Computed values

## Ba2CuIrO6 (I4/mmm, No. 139)
r2SCAN meta-GGA results
in-plane electron effective mass m*ab: 0.92 m₀
electron effective mass along c: 9.4 m₀

## Al2Se5 (C2/m), at 1.5 GPa
r2SCAN+rVV10 results
V/N: 23.5 Å3/atom

## KHgSbS3 (C2/c), (11-3) surface, ending in half a plane of K over S, from the bulk band edges
r2SCAN+rVV10 results
surface electron affinity χ: 2.96 eV

## KB2BiO6 (R-3, No. 148)
SevenNet-0 (machine-learned potential) results
Voigt–Reuss–Hill shear modulus: 22.74 GPa
VRH Young's modulus: 57.02 GPa
elastic modulus C11: 104.5 GPa
elastic modulus C12: 21.60 GPa
elastic modulus C13: 22.53 GPa
elastic modulus C33: 39.87 GPa

## BaCu3O4 (Cmmm), +4.5% uniaxial strain along [001], other dimensions held
r2SCAN meta-GGA results
maximum site-projected spin moment: 0.566 μB
applied uniaxial stress (σ > 0 for tension): 2.884 GPa

## SrCaTi4O10 (P1, No. 1), -1% biaxial strain in the (100) plane
HSE06 hybrid DFT results
theoretical minimum vertical band gap: 4.730 eV
strain energy: 1.899 meV per atom
mean in-plane stress σ∥ (positive = tensile): -1.974 GPa

## Ce4N2Te2Se (C2/m, No. 12)
r2SCAN+rVV10 results
formation energy from the elements: -1.92 eV atom⁻¹

## NbV2Sb (Ama2)
r2SCAN meta-GGA results
bulk modulus B: 166 GPa

## GeSn6C (P3m1, No. 156), +2.4% biaxial strain in the (0001) plane
HSE06 hybrid DFT results
V/N: 29.5 Å3/atom

## BaPdIn6 (P4/mmm, No. 123)
r2SCAN meta-GGA results
remark: metallic, and in good metals electrons carry most of the heat
electronic thermal conductivity κe at 300 K estimated using the Wiedemann-Franz law: 44 W m-1 K-1
K/μ: 2.16
longitudinal wave velocity: 3.42 km s⁻¹
transverse elastic wave velocity vt: 1.83 km s⁻¹
average sound speed v_avg: 2.04 km s⁻¹
Debye temperature TD: 204 K
κ_min: 0.44 W m-1 K-1

## InBi (P4/nmm, No. 129), dilute-limit Al incorporation
r2SCAN+rVV10 results
remark: it replaces In; with a chemical potential of -0.05 eV for the replaced atom
enthalpy of dissolution of the solute from its elemental form: 0.36 eV

## Ga2SnGeS6 (Fdd2), 119Sn Mössbauer spectrum
r2SCAN+rVV10 results
Sn Mössbauer isomer shift with respect to CaSnO3 or SnO2: 3.90 mm/s
Sn quadrupole splitting: -0.66 mm/s
principal EFG component Vzz at the Sn site: 7.31 ×10²¹ V/m²
electric field gradient asymmetry η at the tin nucleus: 0.76

## Se2S (C2, No. 5), fluorine-on-sulfur substitution
r2SCAN+rVV10 with HSE06 band edges results
unpaired-electron count n_unp at a net charge of +1: 0.00
unpaired-electron count n_unp at a net charge of 0: 1
unpaired-electron count n_unp at a net charge of -1: 0.00

## Ho2AlSi2 (Immm, No. 71)
r2SCAN meta-GGA results
ρ × λ (worst axis): 25.9 ×10⁻¹⁶ Ω m²

## Mg6Ga5N (R-3c, No. 167)
r2SCAN meta-GGA results
principal EFG component Vzz at the Mg site: -1.31 ×10²¹ V/m²
electric field gradient asymmetry η at the magnesium nucleus: 0.32
magnitude of the Mg quadrupole coupling constant: 6.30 MHz
highest nuclear quadrupole resonance frequency of magnesium: 1.85 MHz
principal EFG component Vzz at the N site: 0.28 ×10²¹ V/m²
electric field gradient asymmetry η at the nitrogen nucleus: 0.00

## BaSrZn (I4mm, No. 107), (101) face, outermost layer a half layer of Sr, subsurface Zn and, on the other side, outermost layer a half layer of Sr, subsurface Ba
r2SCAN meta-GGA results
surface energy averaged over both terminations: 0.57 J/m²
average of the principal surface stresses (mean of both faces, tension positive): 0.1 N/m

## Hf2RhSi2 (P4/mbm)
r2SCAN meta-GGA results
density of states at the Fermi energy including spin-orbit interaction: 0.45 per eV per atom
binding energy per atom relative to free atoms (SOC included): 6.33 eV atom⁻¹

## NiSc2O5 (P42/mbc, No. 135)
r2SCAN+U results
calculated density: 4.37 g/cc
decomposition energy ΔEd (compound minus competing phases): 105 meV per atom

## Ti2Ni2Zn3 (R-3m), (10-11) surface, 10.7 Å film
DFT-LDA results
electronic density of states near the Fermi level (within about 0.2 eV): 0.653 states/eV per atom

## crystalline HfYN2 on top of a-ZrO2, with 7 O/nm² at the interface
r2SCAN meta-GGA results
remark: a learned potential made the glass; this method failed its lab check
effective metal work function: 5.635 eV

## fluorite calcium fluoride (111)/cubic boron phosphide (111)B heterointerface
r2SCAN+rVV10 with HSE06 band edges results
ΔEv (CaF2 relative to BP): -4.69 eV
ΔEc (CaF2 relative to BP): 2.85 eV

## ZrW2O8 (P-3m1, No. 164)
HSE06 hybrid DFT results
theoretical 1L band gap: 5.16 eV

## ZnO (P63mc, No. 186), copper-on-zinc substitution, site 2b at 1/3 2/3 0.83
r2SCAN with HSE06 band edges results
unpaired-electron count n_unp at a net charge of +1: 2
unpaired-electron count n_unp at a net charge of 0: 1

## Fm-3m BaO(100) on Fm-3m RbF(100)
r2SCAN+rVV10 results
interfacial work of separation: 0.713 J/m²
shortest interatomic distance across the interface: 2.79 Å
interface dipole potential step ΔV: 0.720 eV